## Ba2BiInSe5 (Cmc2_1), N replacing Se, site 4a at 0 0.04 0.63, in the growth that favours it most
r2SCAN+rVV10 with HSE06 band edges results
remark: further charges may be stable
midgap formation energy: 3.26 eV

## C10H12CdN4O4 (P-1), H vacancy, site 2i at 0.32 0.55 0.2
HSE06 results
E(0/1+) - E_VBM: 2.73 eV
E_CBM - E(0/1+): 2.20 eV
E(1-/0) - E_VBM: 2.82 eV
E_CBM - E(1-/0): 2.11 eV

## TiWN2 (P4/mmm)
r2SCAN results
bulk modulus: 340 GPa

## Na2CaP4O12 (P4/nbm)
r2SCAN results
first moment of the normalized sodium partial phonon density of states: 193 cm-1
first moment of the normalized calcium partial phonon density of states: 202 cm-1
first moment of the normalized phosphorus partial phonon density of states: 635 cm-1
first moment of the normalized oxygen partial phonon density of states: 530 cm-1

## LaCoIrO6 (P312)
GW (G0W0@r2SCAN) results
quasiparticle renormalization factor Z at the VBM: 0.63
renormalisation factor Z at the conduction-band minimum: 0.66

## SrCuAlSe3 (P21/m)
r2SCAN results
main component Vzz of the EFG tensor at Sr: -2.29 ×10²¹ V/m²
asymmetry parameter η of the Sr EFG tensor: 0.90
magnitude of e²qQ/h at the Sr site: 16.9 MHz
highest NQR transition frequency for Sr: 2.62 MHz
main component Vzz of the EFG tensor at Cu: -1.32 ×10²¹ V/m²
asymmetry parameter η of the Cu EFG tensor: 0.44

## Ba8AgAu2P (P2/m)
r2SCAN results
magnetization: 0.012 T
spin polarization at the Fermi level: 2 %

## MoMn3Ge2C2 (P3m1)
SevenNet-l3i5 (machine-learned potential) results
heat of formation: -0.08 eV atom⁻¹

## MgZrP (P4/nmm)
r2SCAN results
unscreened intraband plasma energy: 3.46 eV
smallest principal Drude plasma energy ħω_p: 0.59 eV
first (lowest) plasmon energy: 16.99 eV
total solar absorptance of an opaque surface: 60 %
visible transmittance T_vis at a film thickness of 10 nm: 35 %
hyperbolic window width: 0.59 eV

## Pt(111)/monolayer ZrSe3 contact
r2SCAN+rVV10 results
remark: the sheet didn't stay whole
rigid work of separation: 1.78 J/m^2
equilibrium interlayer distance deq: 2.42 Å
work function Φ of the contact: 5.80 eV
vacuum level shift on adding the 2D layer: -0.826 eV

## Nd2HgO4 (C2/m)
r2SCAN results
√⟨u_a²⟩ of O at 298 K: 0.081 Å
root mean square displacement (RMSD) of O along the crystallographic b axis at 298 K: 0.093 Å
√⟨u_c²⟩ of O at 298 K: 0.082 Å

## Zr3Ir2In3 (P-62m)
r2SCAN results
interband imaginary permittivity ε″ at 0.5 eV: 39
interband imaginary permittivity ε″ at 0.75 eV: 46
interband imaginary permittivity ε″ at 1 eV: 54
interband imaginary permittivity ε″ at 1.25 eV: 37
interband imaginary permittivity ε″ at 1.5 eV: 30
interband imaginary permittivity ε″ at 2 eV: 27

## Cu2Ga2SeS3 (C2), electrons in the conduction band
HSE06 + SOC results
thermopower at 300 K for a doping level of 1e+18 cm⁻³: -274 μV/K
thermopower at 300 K for a doping level of 1e+19 cm⁻³: -107 μV/K
thermopower at 300 K for a doping level of 1e+20 cm⁻³: -29 μV/K

## PtAuSe4 (C2/m)
r2SCAN+rVV10 results
calculated Eg^SOC: 0.00 eV

## Cr3SeI6Br (P3m1)
r2SCAN+U+rVV10 results
heat of formation: -0.61 eV atom⁻¹

## Ti7As4 (C2/m)
r2SCAN results
total magnetic moment per atom: 0.00 μ_B/atom

## Sr3Ce3NpN8 (R-3m)
r2SCAN results
distance to the convex hull: 7 meV per atom
crystal binding energy relative to isolated atoms: 5.38 eV atom⁻¹
crystallographic density Dx: 6.46 g/cm³
ΔHf (incl. SOC): -1.406 eV atom⁻¹

## C14H10CoN8O2 (C2/m)
r2SCAN+rVV10 results
effective mass mn* for electrons 21° away from [101]: 10 m₀
electron m* (∥ b): 36 m₀

## Cu2CoB2O6 (P21/c)
r2SCAN+U results
main component Vzz of the EFG tensor at Co: 10.0 ×10²¹ V/m²
asymmetry parameter η of the Co EFG tensor: 0.36
magnitude of e²qQ/h at the Co site: 102 MHz
highest NQR transition frequency for Co: 21.5 MHz

## BeGa7Al7PbAs16 (C2)
HSE06 results
heat of formation: -0.46 eV atom⁻¹

## pyrochlore Lu2Ge2O7 (Fd-3m)
r2SCAN results
shear modulus G: 131 GPa
Young's modulus E: 329 GPa
Poisson ratio (ν): 0.26
crystallographic density Dx: 8.53 g/cm³
inverse volume compressibility: 226 GPa
universal elastic anisotropy index: 0.04

## LuInS2 (P6_3/mmc)
r2SCAN results
remark: without LO-TO splitting
highest optical phonon frequency at Γ: 287 cm-1

## C4H5NO2S2 (P2_12_12_1)
r2SCAN+rVV10 results
electron effective mass mn* (density of states): 10 m₀
effective density of states at the conduction band edge at 300 K: 8.3e+20 cm^-3
spacing of the two lowest CBs: 0.00 eV
valence-band hole effective mass: 1.8 m₀
hole DOS effective mass: 1.9 m₀
Nv at 300 K: 6.5e+19 cm^-3

## Ba2Bi2Se5 (P-3m1)
r2SCAN shifted to the HSE06 gap + SOC results
calculated absorption onset energy minus bandgap: 0.04 eV
lowest photon energy with direct absorption coefficient α_dir ≥ 10 μm⁻¹: 1.65 eV
α_dir(589 nm): 20 per μm
ideal solar conversion efficiency of a 0.5 micron thick PV cell without phonon-assisted absorption: 15.0 %